First-principles data

When orthorhombic In₃B₂As₅ (space group Imm2) is calculated with r2SCAN, the lowest optical phonon at the zone centre (negative if imaginary) is 43.61 cm⁻¹. When monoclinic ordered Al₂S₂Te₀.₅Se₀.₅ (space group Cm) (-3% (100) biaxial strain) is calculated with r²SCAN+D3(BJ), the lowest optical phonon at the zone centre (negative if imaginary) is 41.92 cm⁻¹. We ran r²SCAN+D3(BJ) on tetragonal VCu₂S₄ (space group P-42m) (+1.6% (001) biaxial strain) and found that its lowest optical phonon at the zone centre (negative if imaginary) is 82.80 cm⁻¹. We ran HSE06 on InBiTa2O8 (space group P-1) (-1.6% biaxial strain in the (001) plane) and found that its lowest optical phonon at the zone centre (negative if imaginary) is 54.92 cm⁻¹. When trigonal Au₂Pt₃ (space group P-3m1) is calculated with PET-OMAD-S (machine-learned potential), the lowest optical phonon at the zone centre (negative if imaginary) is 26.44 cm⁻¹. We ran EAM (force field) on TiFe2Co2Au (space group Imm2) and found that its lowest optical phonon at the zone centre (negative if imaginary) is 66.76 cm⁻¹. When tetragonal CoSrSi₆ (space group P4/mmm) is calculated with PBEsol, the lowest optical phonon at the zone centre (negative if imaginary) is 114.8 cm⁻¹, the resistivity from phonons at 300 K (in the basal plane) is 21.21 μΩ cm, the resistivity from phonons at 300 K (along c) is 71.88 μΩ cm, the electron-phonon coupling constant λ is 0.496 and the electrons' mean free path at 300 K is 7.484 nm. When rhombohedral AgSbF₆ (space group R-3) is calculated with PBEsol (remark: doubtful), the lowest optical phonon at the zone centre (negative if imaginary) is 50.60 cm⁻¹. We ran r2SCAN on trigonal SnCd₂S₂Te (space group P3m1) (same cell size and shape as Pb₂SnS₂Te) and found that its lowest optical phonon at the zone centre (negative if imaginary) is 14.91 cm⁻¹. We ran PET-OMat-S (machine-learned potential) on Ag4SrSb2 (space group R-3m) (on the lattice of Ag4SrAs2) and found that its lowest optical phonon at the zone centre (negative if imaginary) is 60.52 cm⁻¹. When monoclinic ordered Mg₀.₅Zn₀.₂₅Cd₀.₂₅Te (space group Pm) is calculated with r2SCAN, the lowest optical phonon at the zone centre (negative if imaginary) is 34.11 cm⁻¹, the mean electronic relative permittivity is 6.108 and the long-wavelength refractive index (mean over directions) is 2.471. We ran r²SCAN+D3(BJ) on monoclinic Sn₂ZrS₄Se₂ (space group Cm) (-0.75% (010) biaxial strain) and found that its lowest optical phonon at the zone centre (negative if imaginary) is 41.12 cm⁻¹. When TiAuIn (space group F-43m) is calculated with r2SCAN, the lowest optical phonon at the zone centre (negative if imaginary) is 165.4 cm⁻¹, the mean lattice thermal conductivity at 300 K is 13.16 W/(m K) and the mean lattice thermal conductivity at 300 K with a single isotope of each element is 13.23 W/(m K). We ran r2SCAN on C49 TiSi₂ (space group Cmcm) (+2% (100) biaxial strain, out-of-plane dimension fixed) and found that its lowest optical phonon at the zone centre (negative if imaginary) is 191.0 cm⁻¹. We ran r2SCAN on trigonal Cd₃Se₂Te (space group P3m1) (+3% (0001) biaxial strain) and found that its lowest optical phonon at the zone centre (negative if imaginary) is 20.54 cm⁻¹. We ran PBEsol on Y3GaN (space group Pm-3m) and found that its lowest optical phonon at the zone centre (negative if imaginary) is 108.2 cm⁻¹, its electron-phonon coupling constant λ is 0.228 and its electrons' mean free path at 300 K is 9.338 nm. We ran HSE06+D3(BJ) on orthorhombic Sn₃CdO₄ (space group Amm2) and found that its lowest optical phonon at the zone centre (negative if imaginary) is 76.91 cm⁻¹. We ran PET-OMat-S+D3(BJ) (machine-learned potential) on orthorhombic Hg₃STe₂ (space group Cmc2₁) and found that its lowest optical phonon at the zone centre (negative if imaginary) is 13.16 cm⁻¹. We ran r2SCAN on MgZn4Se5 (space group I-4m2) (-4.5% biaxial strain in the (001) plane, other dimensions held) and found that its lowest optical phonon at the zone centre (negative if imaginary) is 42.01 cm⁻¹, its mean electronic relative permittivity is 5.873, its long-wavelength refractive index (mean over directions) is 2.424 and its birefringence (extraordinary less ordinary index) is 0.007. When InGaAl2N4 (space group Amm2) is calculated with r2SCAN, the lowest optical phonon at the zone centre (negative if imaginary) is 115.5 cm⁻¹, the mean lattice thermal conductivity at 300 K is 81.83 W/(m K) and the mean lattice thermal conductivity at 300 K with a single isotope of each element is 83.60 W/(m K). When orthorhombic TiAl₄GeO₁₀ (space group Amm2) is calculated with HSE06, the lowest optical phonon at the zone centre (negative if imaginary) is 162.4 cm⁻¹. We ran PET-OMat-S (machine-learned potential) on monoclinic NbCa₂N₃ (space group C2/c) and found that its lowest optical phonon at the zone centre (negative if imaginary) is -53.99 cm⁻¹. When Sr2CdSb2 (space group Cmc21) (-1% uniaxial strain along [001]) is calculated with r2SCAN, the lowest optical phonon at the zone centre (negative if imaginary) is 52.20 cm⁻¹. When TaRhPdZn (space group I-4m2) is calculated with PET-OMat-S (machine-learned potential), the lowest optical phonon at the zone centre (negative if imaginary) is 123.9 cm⁻¹. When R-Nb₂O₅ is calculated with PBEsol, the lowest optical phonon at the zone centre (negative if imaginary) is 118.7 cm⁻¹, the mean electronic relative permittivity is 5.249 and the long-wavelength refractive index (mean over directions) is 2.291. As measured, Nb2O5 (B, C2/c) has a refractive index of 2.64 (at 632.8 nm). We ran r2SCAN on orthorhombic Cu₂SiS₂Se (space group Imm2) and found that its lowest optical phonon at the zone centre (negative if imaginary) is 72.30 cm⁻¹, its mean lattice thermal conductivity at 300 K is 5.053 W/(m K) and its mean lattice thermal conductivity at 300 K with a single isotope of each element is 5.112 W/(m K). When monoclinic SnZnCu₂O₄ (space group C2/m) is calculated with rigid-ion Morse (force field), the lowest optical phonon at the zone centre (negative if imaginary) is -43.46 cm⁻¹. When tetragonal Pd₂Ta₃ (space group I4/mmm) (+2% (001) biaxial strain, out-of-plane dimension fixed) is calculated with HSE06, the lowest optical phonon at the zone centre (negative if imaginary) is 93.41 cm⁻¹. When GeBi2Se4 (space group R-3m) (at 0.5 GPa) is calculated with r²SCAN+rVV10, the lowest optical phonon at the zone centre (negative if imaginary) is 23.97 cm⁻¹. When orthorhombic AgMgCsS₂ (space group Cmme) (-3% (010) biaxial strain) is calculated with HISS+SOC, the lowest optical phonon at the zone centre (negative if imaginary) is 28.93 cm⁻¹. We ran CHGNet 0.3.0+D3(BJ) (machine-learned potential) on rhombohedral FeLa₂KO₆ (space group R-3) and found that its lowest optical phonon at the zone centre (negative if imaginary) is 116.1 cm⁻¹. When SbSc3Se6 (space group P21/m) is calculated with PET-OMat-S+D3(BJ) (machine-learned potential), the lowest optical phonon at the zone centre (negative if imaginary) is 35.87 cm⁻¹.